Simulation summary

trigonal Ni4 P1 Se4 Y1 in P3, trigonal; r2SCAN+rVV10 (remark: the magnetic order is undecided); net magnetic moment 1.08 μB per formula unit